Calculated properties

According to r²SCAN+D4, trigonal AgRh(CO₃)₂ in P3̄c1, No. 165 has a magnetic moment of 0.00 μB per formula unit.

According to r2SCAN, Fe2NiZn in P4/mmm (remark: another spin order may be lower) has a magnetic moment of 6.05 μB per formula unit.

At the PBE level, tetragonal BaUSb₃ in I4/mmm, No. 139 shows a magnetic moment of 0.00 μB per formula unit.

At the r²SCAN+rVV10 level, AlO(OH) in R3m shows a magnetic moment of 0.00 μB per formula unit.

At the r²SCAN+rVV10 level, orthorhombic RbPbSb in Imm2, No. 44 shows a magnetic moment of 0.00 μB per formula unit.

At the HSE06+D3 level, tetragonal RaInAlTe₄ in I4̄, No. 82 shows a magnetic moment of 0.00 μB per formula unit.

According to r2SCAN, tetragonal RuZn₅ in I4, No. 79 has a magnetic moment of 0.00 μB per formula unit.

At the r²SCAN+rVV10 level, orthorhombic Sc₃As₂S in Immm, No. 71 shows a magnetic moment of 0.00 μB per formula unit.